First-principles data

compound  symmetry  theory  result
Sc3Ag2Zn3  P-62m  r2SCAN  ε2^inter(3 eV) 8.3; ε2^inter(5 eV) 7.5
Y2Ga9Al  P4/mmm  r2SCAN  ε2^inter(0.5 eV) 174; ε2^inter(0.75 eV) 97; ε2^inter(1 eV) 80; ε2^inter(1.25 eV) 61; ε2^inter(1.5 eV) 55; ε2^inter(2 eV) 33
Y3Ag4Zn4  Immm  r2SCAN  ε2^inter(3 eV) 3.9; ε2^inter(5 eV) 6.1
L21 TbCu2In  -  r2SCAN  ε2^inter(3 eV) 13; ε2^inter(5 eV) 9.3